According to r2SCAN+U, at the ground state's structure, Br4I2Na3Y (P2_1/c, #14) has a Ce(III) 5d level depth below EC (est.) of 1.06 eV.

At the PBEsol, at the ground state's structure level, CaLuO4Y (Pnma, #62) shows a Ce(III) 5d level depth below EC (est.) of 0.18 eV.

According to PBEsol, at the ground state's structure, Gd3NO5Si (Cmc2_1, #36) has a Ce(III) 5d level depth below EC (est.) of 0.74 eV.

According to r2SCAN+U, at the ground state's structure, Lu2SCl4 (Pnna) has a Ce(III) 5d level depth below EC (est.) of 0.92 eV.

According to PBEsol, at the ground state's structure, cesium strontium bromide (Pnma, #62) has a Ce(III) 5d level depth below EC (est.) of 1.52 eV.